{"compound": "melt-quenched amorphous Ni61Si39", "method": "r²SCAN", "remark": "a learned potential made the glass", "phonon entropy at room temperature [k_B per atom]": 3.18, "zero-point energy [meV per atom]": 44.2}